First-principles data

A Pb atom occupying a Bi lattice site (PbBi) (next to 3 S and 3 Te) in Bi₃S₄Sb₃Te₅ [P1, #1] (substitution level 1/6) was studied in HSE06+D3(BJ), where its substitution energy equals 0.13 eV.
Within r2SCAN+rVV10, the (201) surface of IrTe₄Y [Pnma, #62] is found to have a specific surface energy of 0.62 J/m².
Within HISS, NbTi₅ [P6/mmm, #191] is found to have an atomic volume of 17.1 A^3/atom.
Within DFT-r2SCAN, Ag₃Al₄Zn₄ [P1̄, #2] is found to have a wavelength of the dip in reflectivity of 430 nm and a reflectance at the dip of 72 %.
Within r2SCAN with spin–orbit coupling, p-type transport in O₃PbRb₂ [Cmc2₁, #36] (remark: The holes are so heavy that they may hop rather than move in bands, which the calculation assumes) is found to have a 600 K Seebeck coefficient when doped to 1e+18 carriers per cubic centimeter of 841 uV/K, a 600 K Seebeck coefficient when doped to 1e+19 carriers per cubic centimeter of 643 uV/K, a 600 K Seebeck coefficient when doped to 1e+20 carriers per cubic centimeter of 444 uV/K and a 600 K Seebeck coefficient when doped to 1e+21 carriers per cubic centimeter of 246 uV/K.
C₁₈H₈CuF₄N₂O₄ [P1̄, #2] was studied in r2SCAN+rVV10, where its E above hull equals 303 meV per atom, its E_coh equals 5.42 eV/atom and its density equals 2.03 g/cm^3.
InLuO₈V₂ [I4̄, #82] was studied in DFT-PBEsol, where its atomic volume equals 11.0 A^3/atom.
Within DFT-r2SCAN, Ag₄Ba₂MgZn₃ [P4̄m2, #115] is found to have a V_zz(Ba) of -0.66 ×10²¹ V/m², an asymmetry parameter of the electric field gradient at Ba of 0.51, a Ba NQCC (absolute value) of 3.74 MHz, a frequency of the uppermost Ba NQR line of 1.95 MHz, a V_zz(Mg) of 0.65 ×10²¹ V/m² and an asymmetry parameter of the electric field gradient at Mg of 0.00.
layered perovskite LaLiO₄Ti (at T = 600 K) was studied in DFT-r2SCAN, where its κ_lat (a axis) equals 4.0 W m-1 K-1, its lattice thermal conductivity along [010] equals 4.0 W m-1 K-1 and its κ_L along c equals 2.7 W m-1 K-1.
MgHf2In3 [Cmmm] was studied in DFT-r2SCAN, where its occupation n_5d per Hf atom equals 3.3, its occupied Hf 5d band centre relative to E_F equals -1.95 eV, its occupation n_5s per In atom equals 1.1, its occupied In 5s band centre relative to E_F equals -6.23 eV, its occupation n_5p per In atom equals 2.4 and its occupied In 5p band centre relative to E_F equals -3.25 eV.
La4SnSbTe2 [P2/m] (on the lattice of La4SnAsTe2) was studied in MACE-MPA-0 (machine-learned potential), where its VRH shear modulus G equals 27.68 GPa, its Hill Young's modulus E_H equals 71.52 GPa, its Poisson's ratio from the Hill-averaged bulk and shear moduli equals 0.292, its v_L (polycrystal) equals 3.810 km s⁻¹, its polycrystalline transverse sound velocity equals 2.064 km s⁻¹ and its Debye temperature from elastic constants equals 212.5 K.
BrClCuO₂Pb₂ [Cm, #8] was studied in DFT-HSE06, where its max abs(m) in Cu atomic spheres equals 0.69 μB.
Ag₃F₇Hf [Cm, #8] (+1.2% uniaxial strain parallel to [100]) was studied in DFT-PBEsol, where its effective mass of electrons equals 0.65 m0.
Within DFT-HSE06, zircon GdO₄V (remark: the magnetic order is undecided) is found to have a magnetization M of 0.00 μ_B/atom.
amorphous Si62Na20Li18 oxide was studied in r2SCAN+rVV10 (remark: a learned potential made the glass), where its harmonic phonon specific heat at 100 K equals 0.330 J/g·K, its harmonic phonon specific heat at 150 K equals 0.503 J/g·K, its harmonic phonon specific heat at 200 K equals 0.641 J/g·K, its harmonic phonon specific heat at 250 K equals 0.753 J/g·K, its harmonic phonon specific heat at 300 K equals 0.844 J/g·K and its harmonic phonon specific heat at 400 K equals 0.979 J/g·K.
Within r2SCAN+rVV10, AgCdGaTe₃ [Cm, #8] (at T = 300 K) is found to have a κ_lat (a axis) of 1.5 W m-1 K-1, a lattice thermal conductivity along [010] of 2.0 W m-1 K-1 and a κ_L along c of 1.6 W m-1 K-1.
Ca₃InO [Pm3̄m, #221] was studied in DFT-r2SCAN, where its V_zz(Ca) equals -2.92 ×10²¹ V/m², its asymmetry parameter of the electric field gradient at Ca equals 0.00, its Ca NQCC (absolute value) equals 2.88 MHz, its frequency of the uppermost Ca NQR line equals 0.617 MHz, its V_zz(In) equals 0.00 ×10²¹ V/m² and its V_zz(O) equals 0.00 ×10²¹ V/m².
Within DFT-r2SCAN, F₃LiNa₂ [Immm, #71] is found to have a nearest-neighbour bond length d(Li–F) of 2.09 angstrom and a nearest-neighbour bond length d(Na–F) of 2.20 angstrom.
Ti3TlC [Pm-3m] was studied in DFT-r2SCAN, where its d(log moment)/d(log volume) equals 3.31 and its incompressibility K equals 154 GPa.
Within r2SCAN+rVV10, Br₈Ca₃Cu₂ [C2/m, #12] is found to have an exfoliation energy of 12.1 meV Å⁻², an exfoliation energy of 55 meV per atom, an IE (monolayer) of 6.00 eV, a monolayer electron affinity χ of 3.09 eV and a layer thickness d (between outermost atomic centres) of 3.35 angstrom.
Within PET-MAD-S 1.6 (machine-learned potential), CdP₄Sc₄Se [R3m, #160] (remark: without LO-TO splitting) is found to have a highest phonon wavenumber at q = 0 (without LO–TO splitting) of 367 1/cm.
GeLa₃Zn₂ [Cmmm, #65] was studied in DFT-PBEsol, where its v_L (polycrystal) equals 3.456 km s⁻¹, its polycrystalline transverse sound velocity equals 1.656 km s⁻¹ and its Debye temperature from elastic constants equals 189.1 K.
A F atom occupying a S lattice site (FS) in AgCuHgS₄Si [I4̄, #82] (in the growth limit that most favours this defect) was studied in r2SCAN with HSE06 band edges, where its charge-state +1 formation energy (E_F at the VB maximum) equals 0.09 eV, its charge-state 0 formation energy (E_F at the VB maximum) equals 1.44 eV and its charge-state -1 formation energy (E_F at the VB maximum) equals 2.42 eV.
Within DFT-r2SCAN, Al₃In₂N₇Sc₂ [R3m, #160] is found to have a heat of formation of -1.10 eV/atom.